r2SCAN meta-GGA run on ordered Hf₀.₅Zr₀.₅V₅ (space group C2/m), biaxially strained by +0.8% in the (001) plane finished: lowest Γ-point phonon frequency excluding acoustic modes (imaginary reported as negative) = -108.8 1/cm
rVV10 run on CNH₆F (space group R3m), biaxially strained by +1% in the (0001) plane finished: lowest Γ-point phonon frequency excluding acoustic modes (imaginary reported as negative) = 130.5 1/cm
DFT (PBEsol) run on La₂Ni₂Sn intermetallic (space group Immm) finished: lowest Γ-point phonon frequency excluding acoustic modes (imaginary reported as negative) = 91.08 1/cm, electron-phonon mass enhancement parameter λ = 0.386, electronic MFP λe (T = 300 K) = 4.841 nm
PET-OMAD-S (machine-learned potential) run on titanium gallium germanide Ti₂GaGe₃ (space group Amm2), biaxially strained by +1.6% in the (001) plane finished: lowest Γ-point phonon frequency excluding acoustic modes (imaginary reported as negative) = 92.41 1/cm
DFT (PBEsol) run on C49 TiSi₂, [001] axis strained uniaxially by +1.5% finished: lowest Γ-point phonon frequency excluding acoustic modes (imaginary reported as negative) = 198.4 1/cm
DFT (PBEsol) run on CdGe₂SiP₄ (space group Fmm2) finished: lowest Γ-point phonon frequency excluding acoustic modes (imaginary reported as negative) = 72.24 1/cm
DFT-LDA run on niobium arsenide NbAs (space group I4₁md), strained +3.6% in shear between [100] and [001] finished: lowest Γ-point phonon frequency excluding acoustic modes (imaginary reported as negative) = 151.7 1/cm
r2SCAN meta-GGA run on Sr₂Ca₂SbBiO (space group I4mm), [001] axis strained uniaxially by -2% finished: lowest Γ-point phonon frequency excluding acoustic modes (imaginary reported as negative) = 66.22 1/cm
r2SCAN meta-GGA run on Ag₂Sr₂PAs (space group P6̄m2) finished: lowest Γ-point phonon frequency excluding acoustic modes (imaginary reported as negative) = 68.86 1/cm
r2SCAN meta-GGA run on zirconium platinum silicide ZrPt₃Si₂ (space group P6/mmm), fixed ZrCo₃Si₂ cell finished: lowest Γ-point phonon frequency excluding acoustic modes (imaginary reported as negative) = -81.79 1/cm
DFT (PBEsol) run on HgCd₄SeTe₄ (space group R3m) finished: lowest Γ-point phonon frequency excluding acoustic modes (imaginary reported as negative) = 18.40 1/cm, orientation-averaged phonon thermal conductivity at room temperature = 2.020 W/m-K, in-plane (⊥ c) lattice thermal conductivity at room temperature = 2.281 W/m-K, mean κ_lat of the monoisotopic crystal at room temperature = 2.038 W/m-K
r2SCAN+D3(BJ)-ATM run on KScS2 (space group R-3m) finished: lowest Γ-point phonon frequency excluding acoustic modes (imaginary reported as negative) = 122.9 1/cm, average ε∞ = 5.149, polarization-averaged long-wavelength refractive index = 2.269, birefringence Δn (ne − no) = -0.367
HSE06 hybrid DFT run on CuPtNiGa intermetallic (space group P4/nmm) finished: lowest Γ-point phonon frequency excluding acoustic modes (imaginary reported as negative) = 86.12 1/cm
r2SCAN meta-GGA run on TiHfGaAl intermetallic (space group Pmmm) finished: lowest Γ-point phonon frequency excluding acoustic modes (imaginary reported as negative) = 139.1 1/cm
PET-OMat-S (machine-learned potential) run on WRuCoIr (space group Pmmm) finished: lowest Γ-point phonon frequency excluding acoustic modes (imaginary reported as negative) = 90.92 1/cm
DFT (PBEsol) run on lanthanum platinum carbide LaPtC₂ (space group Amm2) finished: lowest Γ-point phonon frequency excluding acoustic modes (imaginary reported as negative) = 122.9 1/cm
DFT (PBEsol) run on L12 Rh₃Ta, strained +6.75% in shear between [110] and [001] finished: lowest Γ-point phonon frequency excluding acoustic modes (imaginary reported as negative) = 99.78 1/cm
DFT (PBEsol) run on LaLu2Cu (space group P4mm) finished: lowest Γ-point phonon frequency excluding acoustic modes (imaginary reported as negative) = 64.86 1/cm
DFT (PBEsol) run on SnCuYSe₂S (space group Cc), biaxially strained by +1.2% in the (100) plane finished: lowest Γ-point phonon frequency excluding acoustic modes (imaginary reported as negative) = 36.17 1/cm
DFT-LDA run on zinc-blende InSb, [110] axis strained uniaxially by +1.2% finished: lowest Γ-point phonon frequency excluding acoustic modes (imaginary reported as negative) = 176.8 1/cm
DFT (PBEsol) run on Sb4GaNAs4 (space group I-4) finished: lowest Γ-point phonon frequency excluding acoustic modes (imaginary reported as negative) = 46.90 1/cm
r2SCAN+rVV10 run on Zr₃SSe₃Te₂ (space group P3m1) finished: lowest Γ-point phonon frequency excluding acoustic modes (imaginary reported as negative) = 20.51 1/cm
r2SCAN meta-GGA run on ordered Sc₀.₇₅Al₀.₂₅N (space group Pm3̄m), at p = 4 GPa finished: lowest Γ-point phonon frequency excluding acoustic modes (imaginary reported as negative) = -95.74 1/cm
SevenNet-l3i5 (machine-learned potential) run on SrNiGa₃ intermetallic (space group I4mm) finished: lowest Γ-point phonon frequency excluding acoustic modes (imaginary reported as negative) = 79.81 1/cm
r2SCAN meta-GGA run on SnCu₂MgTeSe₃ (space group Cm) finished: lowest Γ-point phonon frequency excluding acoustic modes (imaginary reported as negative) = 54.55 1/cm
PET-MAD-S 1.6 (machine-learned potential) run on Mg₂HfZrCu₄ intermetallic (space group P4/mmm) finished: lowest Γ-point phonon frequency excluding acoustic modes (imaginary reported as negative) = 57.47 1/cm
GAM run on HfVAl₂ intermetallic (space group P4/mmm) finished: lowest Γ-point phonon frequency excluding acoustic modes (imaginary reported as negative) = 133.1 1/cm
DFT (PBEsol) run on Zr₈LiPdAg₂ intermetallic (space group I4/mmm) finished: lowest Γ-point phonon frequency excluding acoustic modes (imaginary reported as negative) = 54.77 1/cm
DFT (PBEsol) run on Ni₉CdIn₂ intermetallic (space group P3̄m1), fixed Pt₉CdIn₂ cell finished: lowest Γ-point phonon frequency excluding acoustic modes (imaginary reported as negative) = -62.65 1/cm
r2SCAN meta-GGA run on Sc6O (space group P-31m), at 1.5 GPa finished: lowest Γ-point phonon frequency excluding acoustic modes (imaginary reported as negative) = 153.3 1/cm
rVV10 run on Co2Ga2Se5 (space group P-3m1) finished: lowest Γ-point phonon frequency excluding acoustic modes (imaginary reported as negative) = -56.98 1/cm
MACE-MPA-0 (machine-learned potential) run on potassium sodium thallium iodide KNaTl₂I₄ (space group P2/m) finished: lowest Γ-point phonon frequency excluding acoustic modes (imaginary reported as negative) = 22.36 1/cm